DFT results

According to DFT-r2SCAN, monoclinic Ca3Rh2As4 (C2/m) has a Ca 3d partial density of states at the Fermi level per eV per Ca atom of 0.17, a Rh 4d partial density of states at the Fermi level per eV per Rh atom of 0.56, an As 4s partial density of states at the Fermi level per eV per As atom of 0.021 and an As 4p partial density of states at the Fermi level per eV per As atom of 0.30. According to r²SCAN+rVV10, monoclinic Ba4PtI3 (P2/c) has a Ba 5d partial density of states at the Fermi level per eV per Ba atom of 0.23, a Pt 5d partial density of states at the Fermi level per eV per Pt atom of 0.039 and an I 5p partial density of states at the Fermi level per eV per I atom of 0.013. At the DFT-r2SCAN level, tetragonal Ca2Pt7GaP3 (I-4m2) shows a Ca 3d partial density of states at the Fermi level per eV per Ca atom of 0.14, a Pt 5d partial density of states at the Fermi level per eV per Pt atom of 0.32, a Ga 4s partial density of states at the Fermi level per eV per Ga atom of 0.049, a Ga 4p partial density of states at the Fermi level per eV per Ga atom of 0.12 and a P 3p partial density of states at the Fermi level per eV per P atom of 0.30. At the DFT-r2SCAN level, LiRh2Ge (Fm-3m) shows a Rh 4d partial density of states at the Fermi level per eV per Rh atom of 0.36, a Ge 4s partial density of states at the Fermi level per eV per Ge atom of 0.028 and a Ge 4p partial density of states at the Fermi level per eV per Ge atom of 0.15. At the DFT-r2SCAN level, cubic MgMnZn4 (F-43m) shows a Mn 3d partial density of states at the Fermi level per eV per Mn atom of 0.48 and a Zn 3d partial density of states at the Fermi level per eV per Zn atom of 0.005. At the DFT-r2SCAN level, rhombohedral Pd4Pt (R-3m) shows a Pd 4d partial density of states at the Fermi level per eV per Pd atom of 1.43 and a Pt 5d partial density of states at the Fermi level per eV per Pt atom of 1.40. According to DFT-r2SCAN, Ti2PtSi2 (C2/m) has a Ti 3d partial density of states at the Fermi level per eV per Ti atom of 1.11, a Pt 5d partial density of states at the Fermi level per eV per Pt atom of 0.23 and a Si 3p partial density of states at the Fermi level per eV per Si atom of 0.13. According to DFT-r2SCAN, CuIn3Ga3Ge2 (P-62m) has a Cu 3d partial density of states at the Fermi level per eV per Cu atom of 0.093, an In 5s partial density of states at the Fermi level per eV per In atom of 0.13, an In 5p partial density of states at the Fermi level per eV per In atom of 0.21, a Ga 4s partial density of states at the Fermi level per eV per Ga atom of 0.15, a Ga 4p partial density of states at the Fermi level per eV per Ga atom of 0.24 and a Ge 4s partial density of states at the Fermi level per eV per Ge atom of 0.067. According to DFT-r2SCAN, orthorhombic ZrNbB2 (Amm2) has a Zr 4d partial density of states at the Fermi level per eV per Zr atom of 0.53, a Nb 4d partial density of states at the Fermi level per eV per Nb atom of 0.64 and a B 2p partial density of states at the Fermi level per eV per B atom of 0.075. At the DFT-r2SCAN level, trigonal PtAgAu (P3m1) shows a Pt 5d partial density of states at the Fermi level per eV per Pt atom of 0.62, an Ag 4d partial density of states at the Fermi level per eV per Ag atom of 0.044 and an Au 5d partial density of states at the Fermi level per eV per Au atom of 0.078. At the DFT-r2SCAN level, orthorhombic BaNiCuAl5 (Imm2) shows a Ba 5d partial density of states at the Fermi level per eV per Ba atom of 0.32, a Ni 3d partial density of states at the Fermi level per eV per Ni atom of 0.31, a Cu 3d partial density of states at the Fermi level per eV per Cu atom of 0.070 and an Al 3p partial density of states at the Fermi level per eV per Al atom of 0.25. According to r²SCAN+rVV10, La5Sn2NTe (P4/mmm) has a La 5d partial density of states at the Fermi level per eV per La atom of 1.23, a La 4f partial density of states at the Fermi level per eV per La atom of 0.13, a Sn 5s partial density of states at the Fermi level per eV per Sn atom of 0.007, a Sn 5p partial density of states at the Fermi level per eV per Sn atom of 0.27, a N 2p partial density of states at the Fermi level per eV per N atom of 0.043 and a Te 5s partial density of states at the Fermi level per eV per Te atom of 0.001. According to DFT-r2SCAN, NiSiAsP2 (Cm) has a Ni 3d partial density of states at the Fermi level per eV per Ni atom of 0.54, a Si 3p partial density of states at the Fermi level per eV per Si atom of 0.12, an As 4s partial density of states at the Fermi level per eV per As atom of 0.058, an As 4p partial density of states at the Fermi level per eV per As atom of 0.093 and a P 3p partial density of states at the Fermi level per eV per P atom of 0.22. At the DFT-r2SCAN level, tetragonal La3Co2Ga2N3 (I4/mmm) shows a La 5d partial density of states at the Fermi level per eV per La atom of 0.27, a La 4f partial density of states at the Fermi level per eV per La atom of 0.049, a Co 3d partial density of states at the Fermi level per eV per Co atom of 0.98, a Ga 4s partial density of states at the Fermi level per eV per Ga atom of 0.022, a Ga 4p partial density of states at the Fermi level per eV per Ga atom of 0.18 and a N 2p partial density of states at the Fermi level per eV per N atom of 0.13. According to DFT-r2SCAN, monoclinic Au3Sb2 (C2/c) has an Au 5d partial density of states at the Fermi level per eV per Au atom of 0.11, a Sb 5s partial density of states at the Fermi level per eV per Sb atom of 0.031 and a Sb 5p partial density of states at the Fermi level per eV per Sb atom of 0.58. At the DFT-r2SCAN level, orthorhombic V3Rh3Pt2 (Immm) shows a V 3d partial density of states at the Fermi level per eV per V atom of 0.98, a Rh 4d partial density of states at the Fermi level per eV per Rh atom of 0.39 and a Pt 5d partial density of states at the Fermi level per eV per Pt atom of 0.27. At the DFT-r2SCAN level, orthorhombic La4NiRu2 (Fdd2) shows a La 5d partial density of states at the Fermi level per eV per La atom of 0.60, a La 4f partial density of states at the Fermi level per eV per La atom of 0.058, a Ni 3d partial density of states at the Fermi level per eV per Ni atom of 0.23 and a Ru 4d partial density of states at the Fermi level per eV per Ru atom of 0.41. At the DFT-r2SCAN level, cubic Sc3Rh4Ga8 (Fm-3m) shows a Sc 3d partial density of states at the Fermi level per eV per Sc atom of 0.62, a Rh 4d partial density of states at the Fermi level per eV per Rh atom of 0.34, a Ga 4s partial density of states at the Fermi level per eV per Ga atom of 0.056 and a Ga 4p partial density of states at the Fermi level per eV per Ga atom of 0.20. According to DFT-r2SCAN, tetragonal MnFe2PtN (P4/mmm) has a Mn 3d partial density of states at the Fermi level per eV per Mn atom of 0.31, a Fe 3d partial density of states at the Fermi level per eV per Fe atom of 0.90, a Pt 5d partial density of states at the Fermi level per eV per Pt atom of 0.22 and a N 2p partial density of states at the Fermi level per eV per N atom of 0.11. At the DFT-r2SCAN level, hexagonal Mg2PtGa (P6_3/mmc) shows a Pt 5d partial density of states at the Fermi level per eV per Pt atom of 0.14, a Ga 4s partial density of states at the Fermi level per eV per Ga atom of 0.049 and a Ga 4p partial density of states at the Fermi level per eV per Ga atom of 0.53. At the r²SCAN+U level, tetragonal SrTi2Nb2O6 (P4/mmm) shows a Sr 4d partial density of states at the Fermi level per eV per Sr atom of 0.007, a Ti 3d partial density of states at the Fermi level per eV per Ti atom of 0.29, a Nb 4d partial density of states at the Fermi level per eV per Nb atom of 0.33 and an O 2p partial density of states at the Fermi level per eV per O atom of 0.025. At the DFT-r2SCAN level, nitinol austenite shows a Ti 3d partial density of states at the Fermi level per eV per Ti atom of 1.49 and a Ni 3d partial density of states at the Fermi level per eV per Ni atom of 0.69. At the r²SCAN+rVV10 level, La6NiAs2 (P-62m) shows a La 5d partial density of states at the Fermi level per eV per La atom of 1.02, a La 4f partial density of states at the Fermi level per eV per La atom of 0.12, a Ni 3d partial density of states at the Fermi level per eV per Ni atom of 0.34, an As 4s partial density of states at the Fermi level per eV per As atom of 0.020 and an As 4p partial density of states at the Fermi level per eV per As atom of 0.19. At the r²SCAN+U level, rhombohedral Mn2(PO4)3 (R-3) shows a Mn 3d partial density of states at the Fermi level per eV per Mn atom of 0.10, a P 3p partial density of states at the Fermi level per eV per P atom of 0.005 and an O 2p partial density of states at the Fermi level per eV per O atom of 0.59. According to DFT-r2SCAN, rhombohedral YAu4Ga2Al (R-3m) has an Y 4d partial density of states at the Fermi level per eV per Y atom of 0.67, an Au 5d partial density of states at the Fermi level per eV per Au atom of 0.086, a Ga 4s partial density of states at the Fermi level per eV per Ga atom of 0.054, a Ga 4p partial density of states at the Fermi level per eV per Ga atom of 0.40 and an Al 3p partial density of states at the Fermi level per eV per Al atom of 0.29. According to DFT-r2SCAN, La2Pd5Ga5 (Pmmm) has a La 5d partial density of states at the Fermi level per eV per La atom of 0.79, a La 4f partial density of states at the Fermi level per eV per La atom of 0.087, a Pd 4d partial density of states at the Fermi level per eV per Pd atom of 0.27, a Ga 4s partial density of states at the Fermi level per eV per Ga atom of 0.044 and a Ga 4p partial density of states at the Fermi level per eV per Ga atom of 0.49. At the DFT-r2SCAN level, BaCu3 (R-3m) shows a Ba 5d partial density of states at the Fermi level per eV per Ba atom of 0.64 and a Cu 3d partial density of states at the Fermi level per eV per Cu atom of 0.10. According to DFT-r2SCAN, Nb3AlB4 (Pmmm) has a Nb 4d partial density of states at the Fermi level per eV per Nb atom of 1.06, an Al 3p partial density of states at the Fermi level per eV per Al atom of 0.17 and a B 2p partial density of states at the Fermi level per eV per B atom of 0.10. According to DFT-r2SCAN, orthorhombic Ti6IrC4 (Cmcm) has a Ti 3d partial density of states at the Fermi level per eV per Ti atom of 0.35, an Ir 5d partial density of states at the Fermi level per eV per Ir atom of 0.17 and a C 2p partial density of states at the Fermi level per eV per C atom of 0.062. According to DFT-r2SCAN, orthorhombic Zr2Pd3 (Cmcm) has a Zr 4d partial density of states at the Fermi level per eV per Zr atom of 0.82 and a Pd 4d partial density of states at the Fermi level per eV per Pd atom of 0.16. At the DFT-r2SCAN level, Ca3AgO4 (Pm-3m) shows an Ag 4d partial density of states at the Fermi level per eV per Ag atom of 0.45, a Ca 3d partial density of states at the Fermi level per eV per Ca atom of 0.005 and an O 2p partial density of states at the Fermi level per eV per O atom of 0.20. According to DFT-r2SCAN, monoclinic Ba2Ga3Al (Cm) has a Ba 5d partial density of states at the Fermi level per eV per Ba atom of 0.11, a Ga 4s partial density of states at the Fermi level per eV per Ga atom of 0.029, a Ga 4p partial density of states at the Fermi level per eV per Ga atom of 0.099 and an Al 3p partial density of states at the Fermi level per eV per Al atom of 0.11.